According to DFT (r2SCAN), Magnéli phase W10O29 has a unit cell volume of 1078 Å³ and a number of atoms in the cell of 78. At the DFT (r2SCAN) level, V2LuLaO8 (I-4m2, tetragonal) shows a unit cell volume of 334.9 Å³ and a number of formula units Z of 2. At the MACE-MPA-0 (machine-learned potential) level, NiBi2PbO6 (R3) shows a unit-cell volume (hexagonal axes) of 426.8 Å³ and a number of atoms in the cell of 30. According to r2SCAN+U, NbTiO4 (I41md, tetragonal) has a cell volume V of 273.8 Å³, a number of formula units Z of 4 and a volume per atom of 11.41 Å³. At the DFT (r2SCAN) level, Co4GeSi3 (R3, rhombohedral) shows a volume of the unit cell (hexagonal axes, 24 atoms) of 261.3 Å³. At the r2SCAN+rVV10 level, As4Te4 (P21/c, monoclinic) shows a cell volume (32 atoms) of 969.0 Å³. At the DFT-PBE level, TlRh3LaS2 (R-3m, rhombohedral) shows a cell volume (hexagonal axes, 21 atoms) of 426.9 Å³. At the PET-MAD-S 1.6+D3(BJ) (machine-learned potential) level, rock-salt ZnS (Fm-3m) shows a unit-cell volume of 127.3 Å³ and a number of formula units Z of 4. According to r2SCAN+rVV10, Pb6Ca4Si6O21Cl2 (P63/m, hexagonal) has a volume of the conventional unit cell of 1158 Å³ and a number of formula units Z of 2. According to MACE-MPA-0+D3(BJ) (machine-learned potential), Cu7AuO4 (P2/m, monoclinic) (remark: doubtful: it relaxed to a cell whose proportions differ from the given one's by over 8%) has a unit cell volume (12 atoms) of 158.4 Å³. According to DFT-PBEsol, Pb4SnS5 (R-3m) has a unit cell volume (hexagonal axes) of 758.7 Å³, a number of atoms in the cell of 30 and a volume per atom of 25.29 Å³. According to DFT (r2SCAN), Pd2NiTh3 (Cmcm, orthorhombic) has a volume of the unit cell of 566.9 Å³, a number of atoms in the cell of 24 and a volume per atom of 23.62 Å³. At the r2SCAN+U level, Ni2ZnO4 (I41/a, tetragonal) shows a unit cell volume (Z = 4) of 275.2 Å³. According to GFN1-xTB (tight binding), In2GaBN4 (Amm2) (remark: doubtful: it relaxed to a cell whose proportions differ from the given one's by over 8%) has a unit cell volume of 205.7 Å³ and a number of formula units Z of 2. At the SevenNet-l3i5+D3(BJ) (machine-learned potential) level, Zn4GeSiO8 (I-4) shows a unit cell volume of 334.6 Å³ and a number of formula units Z of 2. According to mBEEF, CdCuAgSiTe4 (I-4, tetragonal) has a volume of the unit cell (16 atoms) of 472.0 Å³ and a volume per atom of 29.50 Å³. At the DFT (r2SCAN) level, Zr2(CN2)N2 (P63/mmc) shows a unit cell volume (Z = 2) of 176.0 Å³ and a volume per atom of 12.57 Å³. At the optB86b-vdW level, HfTe2 (P63mc, hexagonal) shows a unit cell volume (Z = 2) of 182.4 Å³ and a volume per atom of 30.40 Å³. According to r2SCAN+rVV10, Hg3Y2Na2 (P4mm, tetragonal) has a volume of the conventional unit cell of 370.4 Å³ and a number of formula units Z of 2. According to hybrid DFT (HSE06), GaCuW2 (Pmmm, orthorhombic) has a volume of the unit cell (Z = 1) of 58.19 Å³. According to r2SCAN+rVV10, BiYSe3 (Pna21, orthorhombic) has a unit cell volume of 573.2 Å³ and a number of atoms in the cell of 20. At the DFT-PBEsol level, Al3Cu2Ir (P4/mmm, tetragonal) shows a unit cell volume (Z = 1) of 78.52 Å³. According to DFT (r2SCAN), Al3Pd2Hf3 (P-62m, hexagonal) has a cell volume V (Z = 1) of 146.0 Å³. According to PET-OMat-S (machine-learned potential), MnNa6O4 (P63mc, hexagonal) has a cell volume of 312.0 Å³, a number of atoms in the cell of 22 and a volume per atom of 14.18 Å³. At the DFT (r2SCAN) level, Fe2AsSe3 (Pm, monoclinic) shows a unit cell volume of 98.82 Å³ and a number of formula units Z of 1. At the DFT (r2SCAN) level, SnSi3 (P-4m2) shows a unit cell volume of 93.79 Å³ and a number of formula units Z of 1. At the DFT-PBEsol level, CrCoF6 (R-3, rhombohedral) shows a volume of the conventional unit cell (hexagonal axes) of 276.9 Å³ and a number of atoms in the cell of 24. At the CHGNet 0.3.0 (machine-learned potential) level, Hg2SeTe (R3m, rhombohedral) shows a unit-cell volume (hexagonal axes) of 402.8 Å³ and a number of atoms in the cell of 12. At the DFT (LDA) level, Co6ZrGe3Si3 (P-6m2, hexagonal) shows a conventional cell volume of 154.9 Å³ and a number of atoms in the cell of 13. According to TPSS, 6H-SiC has a unit cell volume (12 atoms) of 124.7 Å³. At the DFT (r2SCAN) level, BaScAs2O8 (C2/m, monoclinic) shows a unit-cell volume of 373.0 Å³ and a number of atoms in the cell of 24. According to DFT (r2SCAN), Cs5HF4 (C2/m, monoclinic) has a unit cell volume of 558.5 Å³ and a number of formula units Z of 2.